KInSTe (Cc) by HSE → unit cell volume 559.4 Å³, number of atoms in the cell 16, volume per atom 34.96 Å³
Li2SiSe3 (No. 44) by B3LYP → conventional cell volume (12 atoms) 282.5 Å³, volume per atom 23.54 Å³
NaCaSi4 (No. 166) by r²SCAN → conventional cell volume (hexagonal axes, Z = 3) 406.6 Å³
BaRuPtO6 (P312) by GGA-PBEsol → cell volume (Z = 1) 133.5 Å³, volume per atom 14.83 Å³
KAgZrSe3 (No. 11) by r2SCAN+rVV10 → cell volume (Z = 2) 305.4 Å³
ordered BCl1.5I1.5 (No. 6) by rVV10 → unit cell volume (8 atoms) 258.9 Å³
PdAu2In (No. 119) by LAK → unit cell volume 152.1 Å³, number of atoms in the cell 8
MgCdZn (No. 74) by mBEEF → volume of the unit cell (12 atoms) 229.3 Å³
tetragonal pentatungsten trisilicide by GGA-PBEsol → unit cell volume (32 atoms) 453.9 Å³
TaNbSe5 (No. 25) by GGA-PBEsol (remark: doubtful: it relaxed to a cell whose proportions differ from the given one's by over 8%) → cell volume 432.0 Å³, number of formula units Z 2
Al3N2As (No. 119) by PET-MAD-S 1.6 (machine-learned potential) → cell volume V (Z = 2) 164.5 Å³
Hf5TiCo4Li6 (No. 38) by GGA-PBEsol → unit cell volume 510.9 Å³, number of atoms in the cell 32, volume per atom 15.96 Å³
C14 HfMn2 (No. 194) by HSE06+D3 → unit cell volume (12 atoms) 204.7 Å³
rocksalt indium(III) nitride (No. 225) by GFN1-xTB (tight binding) → unit cell volume (8 atoms) 114.8 Å³, volume per atom 14.34 Å³
zincblende beryllium telluride by GGA-PBEsol → conventional cell volume (Z = 4) 176.8 Å³
Mo2WB6 (No. 166) by rMS-RPBEl → conventional cell volume (hexagonal axes, 27 atoms) 238.3 Å³